DFT-PBEsol run on SiSn in R-3m finished: volume of the unit cell (hexagonal axes, 24 atoms) = 646.3 Å³, volume per atom = 26.93 Å³